GeRuY₂ (P2₁/m) | DFT-r2SCAN | unit cell volume: 178.1 Å³ | number of atoms in the cell: 8
HoTe3 (Cmcm) | r²SCAN+rVV10 | unit cell volume (16 atoms): 473.3 Å³
VSn3O8 (Immm) | CHGNet 0.3.0 (machine-learned potential) | unit cell volume (24 atoms): 288.1 Å³ | volume per atom: 12.01 Å³
O₈SiTi₃ (C2/m) | rigid-ion Morse (force field) | unit cell volume (Z = 2): 237.9 Å³
AcP (Fm-3m) | DFT-PBE | unit cell volume (Z = 4): 249.4 Å³ | volume per atom: 31.18 Å³
Co₂RhTa (P4/mmm) | DFT-PBEsol | unit cell volume: 50.04 Å³ | number of atoms in the cell: 4
fluorite-type NiSi₂ | GFN1-xTB (tight binding) | unit cell volume (Z = 4): 179.6 Å³
Bi₂Te₅V (R3̄m) | r²SCAN+rVV10 | unit cell volume (hexagonal axes): 759.1 Å³ | number of formula units Z: 3 | volume per atom: 31.63 Å³
MgNa₂O₄Th (P2/m) | DFT-r2SCAN | unit cell volume: 108.4 Å³ | number of formula units Z: 1 | volume per atom: 13.55 Å³
Al₄S₇Sr (C2/c) | SevenNet-l3i5 (machine-learned potential) | unit cell volume (Z = 4): 1189 Å³
Hf₂Mg₃Sc₆Ti (Cmmm) | BEEF-vdW | unit cell volume: 549.0 Å³ | number of formula units Z: 2
Fe₂Mn₃Pd (P3m1) | DFT-HSE06 (remark: not the ground state) | unit cell volume: 92.43 Å³ | number of formula units Z: 1